Simulation summary

At the DFT (r2SCAN) level, Cu6SnO8 (Fm-3m, #225) shows a heat of formation of -0.9 eV atom⁻¹.
According to v2-sregTM, CoIr2PdSi4 (Pm, #6) has an average DOS within approximately ±0.4 eV of the Fermi level of 0.275 states/eV per atom.
At the r²SCAN+rVV10 level, Cd2Zn2PSe2Br (P1, #1) shows a theoretical Eg of 1.5 eV.
According to DFT (r2SCAN), Mg6ZrO8 (Fm-3m) has a total (electronic + ionic) dielectric constant of 12.
At the DFT (r2SCAN) level, Ta3W (Immm) shows an elastic compliance S11 at 0 K of 4.63 1/TPa, an elastic compliance S22 at 0 K of 5.01 1/TPa, an elastic compliance S33 at 0 K of 4.30 1/TPa, an elastic compliance S12 at 0 K of -1.88 1/TPa, an elastic compliance S13 at 0 K of -1.28 1/TPa and an elastic compliance S23 at 0 K of -1.58 1/TPa.
According to MS-PBEl, TiMoSeTe3 (P-6m2) (remark: doubtful: it includes the strain energy of another functional's geometry) has a heat of formation of -0.5 eV atom⁻¹.
According to r²SCAN+rVV10 shifted to the HSE06 gap, Ba5Sb3F (I4/mcm, #140) has a n∞ of 2.97, an ε∞ of 8.84, a refractive index at a wavelength of 589 nm of 3.47, a birefringence in the long-wavelength limit of 0.132, a double refraction for 589 nm light of 0.239 and a direct-transition absorption onset at α = 1 × 10⁴ cm⁻¹ of 1.31 eV.
According to HSE06 + spin-orbit coupling, the In0.4375Al0.5625As0.75Sb0.25/InP heterojunction, coherently strained to (001)-oriented InP has an electron barrier from the first layer into the second layer of -0.381 eV, a hole barrier from the first layer into the second layer of 0.518 eV, a theoretical energy gap of the first layer of 1.247 eV and a theoretical energy gap of the second layer of 1.384 eV.
At the r²SCAN+rVV10 level, Pm-3m PrB6(111) on P-3m1 La2O2S(0001) (remark: this method failed a lab check: work of separation) shows a work of separation per unit area of 0.955 J/m2.
At the DFT (r2SCAN) level, NaSrAsO4 (P61, #169) shows a K0 of 52 GPa.
According to r²SCAN+rVV10, Ba2SI2 (R-3m) has a first-neighbor distance r(Ba–S) of 3.26 Å and a first-neighbor distance r(Ba–I) of 3.40 Å.
At the optB88-vdW level, calcium fluorotitanate(100) (C2/m, #12) (8.2 Å slab) shows an E_vac − E_VBM of 9.6 eV.
At the DFT (PBEsol) level, a selenium substitutional on sulfur (4-fold site) in Nb6SnS8 (P-3, #147) (1 out of 24) shows an average DOS within approximately ±0.4 eV of the Fermi level of 0.348 states/eV per atom.
According to DFT (r2SCAN), Ba7Cu3H17 (P31c, #159) has a bulk/shear modulus ratio of 1.99, a longitudinal wave velocity of 3.54 km s⁻¹, a transverse elastic wave velocity vt of 1.94 km s⁻¹, a mean acoustic wave velocity of 2.17 km s⁻¹, a θD of 253 K and a lower limit of lattice thermal conductivity of 0.64 W m⁻¹ K⁻¹.
At the DFT (PBEsol) level, ZrCo2P2 (I4/mmm, #139) shows a lowest zone-center optical phonon frequency (negative if imaginary) of 155.5 cm-1.
At the hybrid DFT (HSE06) level, Zr2Nb2Cr6CoNi (P2/m, #10) shows a heat of formation of 0.6 eV atom⁻¹.
At the r²SCAN+U level, In2GaVO6 (R3, #146) shows an energy above the convex hull of 51 meV atom⁻¹ and a density of 6.64 g cm⁻³.
According to hybrid DFT (HSE06), a random substitutional alloy of GaS0.625Se0.375 (P63/mmc, #194) has a theoretical Eg of 2.2 eV.
At the r²SCAN+rVV10 level, a-Al-Ge-Zr-O (cation ratio Al:Ge:Zr = 75:20:5) (remark: a learned potential made the glass; this method failed its lab check; its conductivities tend to be low) shows an AF thermal conductivity at 300 K of 1.19 W m⁻¹ K⁻¹ and a thermal diffusivity at 300 K of 0.485 mm²/s.
According to DFT (PBEsol), La8Pd2Ag (C2/m, #12) has a heat of formation of -0.3 eV atom⁻¹.
According to r²SCAN with HSE06 band edges, a tin substitutional on aluminum in α-aluminum(III) oxide (R-3c, #167) (remark: further charges may be stable) has a full width at half maximum of the emission band at 300 K for hole capture at charge -1 of 0.81 eV.
At the DFT (r2SCAN) level, DyNiC2 (Amm2) shows a lightness in the CIE L*a*b* color space of 69, an a* of 3, a colour coordinate b* of 8 and a chroma in the CIE L*a*b* colour space of 9.
According to DFT (r2SCAN), Ni2B on β-Ga2O3(100) has a specific interfacial energy of 2.51 J/m2.
At the DFT (r2SCAN) level, Ba2ZrO3 (Immm, #71) shows a C_abs/V of a small sphere in water (400–700 nm) of 19 μm²/μm³ and a C_abs/V of a small sphere in water (700–1350 nm) of 7.9 μm²/μm³.
According to r²SCAN+rVV10, I-42d MgSiAs2(110) on I-42d AgAlS2(110) (remark: not checked against measurements) has a hole barrier from the film into the substrate of 0.96 eV and an electron barrier from the substrate into the film of -0.12 eV.
At the isotropic Eliashberg theory in r²SCAN level, Y2NiAlGe5 (Amm2) shows a superconducting critical temperature Tc from the isotropic Eliashberg equations of 2.7 K.
According to DFT (r2SCAN), Zr3Mn2Pt (P4/mmm, #123) has a maximum spin moment within an atomic sphere of 3.50 Bohr magnetons.
At the r²SCAN+rVV10 level, NiS6F2 (C2/m, #12) shows an atomic volume of 19 Å³ per atom.
At the DFT (r2SCAN) level, Zr2AlSi (Pmmn, #59) shows an aluminum electric field gradient (Vzz) of 0.81 ×10²¹ V/m², an EFG asymmetry (Al) of 0.78, an Al quadrupolar coupling constant CQ (absolute value) of 2.86 MHz, a highest NQR transition frequency for Al of 0.785 MHz, a silicon electric field gradient (Vzz) of -0.53 ×10²¹ V/m² and an EFG asymmetry (Si) of 0.88.
According to DFT (r2SCAN), La4SiO2 (Cmcm, #63) has a K0 of 81 GPa.
According to r²SCAN+rVV10, CaAc2Ge2(100) (P4/mbm, #127) has a specific surface energy of 1.1 J/m2.
At the DFT (r2SCAN) level, YCo2Al10 (Cmcm, #63) (remark: metallic, and in good metals electrons carry most of the heat) shows a bulk/shear modulus ratio of 1.52, a longitudinal wave velocity of 7.40 km s⁻¹, a transverse elastic wave velocity vt of 4.38 km s⁻¹, a mean acoustic wave velocity of 4.85 km s⁻¹, a θD of 582 K and a lower limit of lattice thermal conductivity of 1.5 W m⁻¹ K⁻¹.